Computed values

We ran DFT-r2SCAN on AcURu2 (R-3m) and found that its saturation magnetic polarisation Js is 0.079 T and its spin polarization of the density of states at the Fermi level is 12 %. When CuTi2S4 (R-3m) is calculated with DFT-r2SCAN, the saturation magnetic polarisation Js is 0.090 T and the spin polarization of the density of states at the Fermi level is 86 %. We ran DFT-r2SCAN on Sc4O (Pm-3m) and found that its saturation magnetic polarisation Js is 0.42 T and its spin polarization of the density of states at the Fermi level is -7 %. When Fe9Ti7O24 (P1) is calculated with r²SCAN+U, the saturation magnetic polarisation Js is 0.77 T. We ran r²SCAN+rVV10 on hexagonal Y6IrSb2 (P-62m, hexagonal) and found that its saturation magnetic polarisation Js is 0.16 T and its spin polarization of the density of states at the Fermi level is 18 %. When La3Rh4Ge4 (I-43m) is calculated with DFT-r2SCAN, the saturation magnetic polarisation Js is 0.049 T and the spin polarization of the density of states at the Fermi level is 62 %. We ran DFT-r2SCAN on tetragonal V2FeCo9 (P4/mmm, tetragonal) and found that its saturation magnetic polarisation Js is 1.10 T and its spin polarization of the density of states at the Fermi level is -86 %. When NiMnPdS4 (Imma) is calculated with DFT-r2SCAN, the saturation magnetic polarisation Js is 0.24 T and the spin polarization of the density of states at the Fermi level is -42 %. We ran DFT-r2SCAN on monoclinic Ba8Pd2In3 (C2/m, monoclinic) and found that its saturation magnetic polarisation Js is 0.018 T and its spin polarization of the density of states at the Fermi level is -5 %. We ran DFT-r2SCAN on monoclinic Ni3Rh (C2/m, monoclinic) and found that its saturation magnetic polarisation Js is 0.81 T and its spin polarization of the density of states at the Fermi level is -66 %. When CsAgIrF6 (C2) is calculated with DFT-r2SCAN, the saturation magnetic polarisation Js is 0.061 T. We ran DFT-r2SCAN on tetragonal W2MoCr (P4/mmm, tetragonal) and found that its saturation magnetic polarisation Js is 0.018 T and its spin polarization of the density of states at the Fermi level is -12 %. When monoclinic LiSr2RuO6 (P21/c, monoclinic) is calculated with DFT-r2SCAN, the saturation magnetic polarisation Js is 0.098 T and the spin polarization of the density of states at the Fermi level is 99 %. We ran DFT-r2SCAN on rhombohedral ZnF3 (R-3c, rhombohedral) and found that its saturation magnetic polarisation Js is 0.24 T and its spin polarization of the density of states at the Fermi level is -97 %. When orthorhombic Zr3PdZn3 (Imm2, orthorhombic) is calculated with DFT-r2SCAN, the saturation magnetic polarisation Js is 0.12 T and the spin polarization of the density of states at the Fermi level is -4 %. We ran r²SCAN+U on rhombohedral Ra4LuMn3O12 (R-3m, rhombohedral) and found that its saturation magnetic polarisation Js is 0.33 T and its spin polarization of the density of states at the Fermi level is 92 %. We ran DFT-r2SCAN on tetragonal TaFe2Pd (P4/mmm, tetragonal) and found that its saturation magnetic polarisation Js is 0.62 T and its spin polarization of the density of states at the Fermi level is -93 %. We ran r²SCAN+U+rVV10 on tetragonal MnOCl3 (P42/mnm, tetragonal) and found that its saturation magnetic polarisation Js is 0.24 T and its spin polarization of the density of states at the Fermi level is 100 %. When Mn2Pd3Sb (P-3m1) is calculated with DFT-r2SCAN, the saturation magnetic polarisation Js is 0.53 T and the spin polarization of the density of states at the Fermi level is 16 %.